Calculated properties

| Formula | Space group | Functional | Result |
|---|---|---|---|
| LiVOsSi | F-43m | HSE | calculated bandgap 0.91 eV |
| magnesium stannide (110) (Fm3̄m)/Ba₃Nb₂O₈(011̄2) (R3̄m) heterointerface | - | r2SCAN+rVV10 with HSE06 band edges | ΔE_v (Mg₂Sn relative to Ba₃Nb₂O₈) 4.38 eV; ΔE_c (Mg₂Sn relative to Ba₃Nb₂O₈) -1.76 eV |
| NiAs-type AlP | P63/mmc | r²SCAN | optical reflectivity R at 450 nm 49 %; optical reflectivity R at 550 nm 46 %; optical reflectivity R at 633 nm 43 %; optical reflectivity R at 650 nm 42 % |
| Ba₂NNbO₃ | Cmcm | r²SCAN | calculated bandgap 0.98 eV |
| MnSi2O6 | P42/mnm | r2SCAN+U | cell volume per atom 8.3 Å^3/atom |
| Sr7MgAl12O24Se2 | R3m | r²SCAN | ΔE_f -3.20 eV/atom |
| LiICl4 | P21/c | r2SCAN+rVV10 shifted to the HSE06 gap | zero-frequency electronic refractive index 2.17; high-frequency dielectric constant 4.70; n at 589 nm 2.30; optical birefringence (λ → ∞) 0.531; birefringence at 589 nm 0.643; Abbe value 11 |
| Sr2V3O8(OH) | P21/m | r2SCAN+U | ⟨q_Bader⟩(Sr) 1.69 e; ⟨q_Bader⟩(V) 2.18 e; ⟨q_Bader⟩(O) -1.17 e; ⟨q_Bader⟩(H) 0.64 e |